DFT results

Calculations on Sc2NF2 (space group P-3m1, #164) with DFT-r2SCAN yield a total magnetic moment per formula unit of 0.00 μB.

Calculations on intermetallic Ti2V5W5Cd6 (space group P4mm, #99) with DFT-r2SCAN yield a total magnetic moment per formula unit of 0.00 μB.

With r²SCAN+U, we obtain for silver molybdenum oxide (Ag12Mo4O17) (space group R-3m, #166) a total magnetic moment per formula unit of 0.00 μB.

Calculations on Ti4Sn14IrTaO40 (space group P-1, #2) with r²SCANh yield a total magnetic moment per formula unit of 0.00 μB.

Calculations on Sr2CaH6 (space group P-62m) with DFT-r2SCAN yield a total magnetic moment per formula unit of 0.00 μB.

With DFT-r2SCAN, we obtain for chalcopyrite AgFeSe2 (space group I-42d) a total magnetic moment per formula unit of 0.00 μB.

With DFT-r2SCAN, we obtain for intermetallic CaCo3Cu5 (space group P6/mmm, #191) (remark: the magnetic order is undecided) a total magnetic moment per formula unit of 5.65 μB.

Calculations on KBa7Cu4(AsO4)7(SO4) (space group Pm, #6) with DFT-HSE06 (remark: the magnetic order is undecided) yield a total magnetic moment per formula unit of 0.00 μB.

Calculations on Zr3HfCr2N6 (space group P-62m) with TPSS (remark: another spin order may be lower) yield a total magnetic moment per formula unit of 3.01 μB.

With DFT-r2SCAN, we obtain for intermetallic Ti2NbAl3 (space group Cmmm, #65) a total magnetic moment per formula unit of 0.00 μB.

Calculations on RuWO5 (space group I4mm) with rSCAN (remark: another spin order may be lower) yield a total magnetic moment per formula unit of 1.51 μB.

With r²SCAN+rVV10, we obtain for Fe2NbSb (space group P21/c) a total magnetic moment per formula unit of 0.00 μB.